K2Te3 (Pnma)
functional: the Bethe-Salpeter equation (on r²SCAN's bands)
Bethe-Salpeter binding energy Eb of the first singlet exciton: 0.284 eV
singlet–triplet exchange splitting of the lowest exciton: 152.6 meV
energy of the first non-dark singlet exciton relative to the lowest singlet: 0.000 meV

La2Pt8Sb (Amm2)
functional: r2SCAN
ωp: 3.31 eV
rms electron group velocity at EF: 4.16 ×10⁵ m/s
ρ0 × λ: 20.2 ×10⁻¹⁶ Ω m²
plasma frequency along the direction where it is lowest: 2.61 eV
maximum plasma frequency: 3.92 eV
best-axis ρλ: 14.8 ×10⁻¹⁶ Ω m²

monoclinic Ga2CaO4
functional: r2SCAN
calculated minimum direct energy gap: 3.79 eV

aluminum phosphide (110) with an InGaSb2(100) [zincblende (110)] overlayer
functional: r²SCAN+rVV10 with HSE06 band edges
ΔEv (InGaSb2 relative to AlP): 1.20 eV
ΔEc (InGaSb2 relative to AlP): -0.96 eV